Simulation summary

crystal; symmetry; system; method; remark; result
Sr2Cu4InSn3; P-4m2, no. 115; -; DFT-r2SCAN; -; "average QTAIM charge of Sr 1.39 e; average QTAIM charge of Cu -0.43 e; average QTAIM charge of In -0.01 e; average QTAIM charge of Sn -0.34 e"
cubic SrZrO3; Pm-3m, no. 221; conduction electrons; r²SCAN+SOC; -; "Seebeck coefficient at 900 K and a carrier concentration of 1e+18 cm⁻³ -690 μV/K; Seebeck coefficient at 900 K and a carrier concentration of 1e+19 cm⁻³ -492 μV/K; Seebeck coefficient at 900 K and a carrier concentration of 1e+20 cm⁻³ -298 μV/K; Seebeck coefficient at 900 K and a carrier concentration of 1e+21 cm⁻³ -130 μV/K"
Na3Ag3CdCl8; R-3m, no. 166; -; DFT-r2SCAN; -; "energy above the convex hull 6 meV atom⁻¹; cohesive energy 2.92 eV atom⁻¹; ρ_calc 3.77 g/cm³"
Ba3CrO6; Cmc2_1, no. 36; -; r²SCAN+U; -; theoretical Eg^dir 0.95 eV
FrKBr2; R-3m, no. 166; -; DFT-HSE06; without LO-TO splitting; top zone-centre optical mode 107 cm^-1
Li4Np3Se8; R-3m, no. 166; -; DFT-HSE06; -; theoretical bandgap 1.89 eV
P2-NaCoO2; P63/mmc; -; DFT-HSE06; -; theoretical bandgap 4.06 eV
CoNi2Cu; R-3m; -; DFT-r2SCAN; -; "C_abs/V of a small sphere in water (400–700 nm) 15 μm²/μm³; C_abs/V of a small sphere in water (700–1350 nm) 3.5 μm²/μm³"
ScMn6Al2Ge4; P-6m2, no. 187; antiferromagnetic order between adjacent (0001) planes; DFT-r2SCAN; -; "N(E) within ~0.4 eV of EF 0.663 states/eV per atom; highest spin moment of any atom 2.369 μB"
Zn4SSe2Te; R3m, no. 160; (11-20) surface plane, 4.0 Å slab; vdW-DF3-opt2; -; valence band maximum below the vacuum level 5.93 eV
Rb3MgH5; I4/mcm, no. 140; conduction electrons; HSE06+SOC; -; "maximum S²σ/τ at room temperature 13 ×10¹⁰ W/(m K² s); maximum S²σ/τ at 600 K 35 ×10¹⁰ W/(m K² s); maximum S²σ/τ at 900 K 58 ×10¹⁰ W/(m K² s)"
Al(100) on top of LaN(100); -; -; r²SCAN+rVV10 with HSE06 band edges; this method failed a lab check: a barrier's change between two metals on one substrate; "n-type Schottky barrier height -0.395 eV; p-type Schottky barrier height 1.04 eV"
film of a-AlNbO4 on GaN; -; -; dielectric-dependent PBE0; a learned potential made the glass; theoretical insulator band gap 5.87 eV
BaHCl(001)/LaBO3(101) heterostructure; -; -; r²SCAN+rVV10 with HSE06 band edges; -; "valence band offset Ev(BaHCl) − Ev(LaBO3) 1.25 eV; conduction band offset Ec(BaHCl) − Ec(LaBO3) -1.05 eV"
Sr2Bi2O2Se3; C2/m; -; r²SCAN-L; -; theoretical bandgap 1.47 eV
ZrTeSeS; P2_1/m, no. 11; at a temperature of 300 K; r²SCAN+rVV10; -; "frequency at which the normalised accumulated lattice thermal conductivity for 100 nm crystallites reaches 50% 53 cm^-1; frequency at which the normalised accumulated lattice thermal conductivity for 100 nm crystallites reaches 90% 119 cm^-1"
Ba2Mg6Ga3; P-62m, no. 189; -; DFT-r2SCAN; -; "energy width ΔE of the hyperbolic window 0.00 eV; mean interband ε″ (800–2500 nm) 33"
IrO2(101) on top of SiSe2(110); -; -; r²SCAN+rVV10 with HSE06 band edges; this method failed a lab check: a barrier's change between two metals on one substrate; "n-type Schottky barrier height 1.48 eV; p-type Schottky barrier height 1.18 eV"
TaNb5C4; C2/m, no. 12; -; DFT-r2SCAN; -; "nearest-neighbour Nb–C distance 2.17 Å; nearest-neighbour Ta–C distance 2.21 Å"
DyCu2Ga2; P4/nmm, no. 129; (112) surface plane; RPBE; -; "E_ads(H) from RPBE -0.378 eV; energy of adsorption of CO (GGA-RPBE) -0.75 eV; difference in adsorption energy (H minus CO) calculated with the RPBE functional 0.38 eV"
Ca5As8; C2/m, no. 12; -; r²SCAN+rVV10; -; theoretical Eg^dir 1.01 eV
Mg3ZnO4; C2/m; at 3 GPa; DFT-PBEsol; -; "lowest Γ-point phonon frequency excluding acoustic modes (imaginary reported as negative) 158.7 cm^-1; mean phonon thermal conductivity κph at a temperature of 300 K 15.73 W m-1 K-1; κl,avg (300 K, no isotope scattering) 16.44 W m-1 K-1"
Sr2Ir3InGa4; P-4m2, no. 115; -; DFT-r2SCAN; -; ρλ figure of merit along the worst transport axis 49.6 ×10⁻¹⁶ Ω m²
C14H9LaN2O10; P-1, no. 2; -; r²SCAN+rVV10; -; "EFG Vzz (La) 6.60 ×10²¹ V/m²; η of the EFG at La 0.97; La quadrupolar coupling constant CQ (absolute value) 32.9 MHz; highest zero-field quadrupole resonance frequency of the La nuclei 6.32 MHz"
θ-Al2O3; C2/m, no. 12; -; DFT-r2SCAN; -; "phonon-induced slope of Eg(T) at room temperature without thermal expansion -0.52 meV/K; constant-volume zero-point band-gap renormalisation -691 meV; explicit electron-phonon contribution to the Eg shift at room temperature (zero-point plus thermal) -757 meV"
C11H11Br2N2Sb; P2_1/m, no. 11; -; r²SCAN+rVV10; -; "hole mass along the b-axis 4.3 m_0; effective mass of holes at 14° to the a-axis 9.9 m_0; hole effective mass at 14° from the normal to the ab plane 25 m_0"
VRh4Ga3; P4/mmm, no. 123; -; r²SCAN+SOC; -; "V orbital moment for magnetization along the c axis -0.019 μB; local orbital moment on V for spin quantisation along the a axis -0.021 μB"
Rb4K4SeS3; Pm, no. 6; -; MACE-MPA-0 (machine-learned potential); -; "Hill-averaged shear modulus GH 9.32 GPa; isotropic Young's modulus in the Voigt–Reuss–Hill (VRH) scheme 23.92 GPa; maximum phonon frequency at Γ (simulation cell) 184.2 cm^-1; formation energy referenced to the Pnma phases of RbKS and RbKSe 3.027 meV atom⁻¹; ν_VRH 0.284; longitudinal acoustic velocity (polycrystalline average) 3.360 km/s"
LaAl2Si2; P-3m1, no. 164; -; DFT-r2SCAN; -; "C11 129 GPa; C12 39.8 GPa; C13 55.1 GPa; C33 139 GPa; C44 50.5 GPa; C14 16.4 GPa"
Sr2Pt4ZnAl3; P-4m2; -; DFT-r2SCAN; -; "rigidity modulus 18.1 GPa; elastic modulus (E) 51.4 GPa; Poisson ratio 0.42; ρ_calc 9.30 g/cm³; K 104 GPa; elastic anisotropy index Aᵁ 12"
Y5Co4Cu; P4/mmm; -; rev-vdW-DF2; doubtful: it includes the strain energy of another functional's geometry; formation energy per atom -0.18 eV atom⁻¹
Rh4Ir4Pt; I4/mmm, no. 139; -; DFT-r2SCAN; -; "minimum Ir–Ir interatomic distance 2.67 Å; nearest-neighbour Rh–Ir distance 2.69 Å; nearest-neighbour Rh–Pt distance 2.71 Å"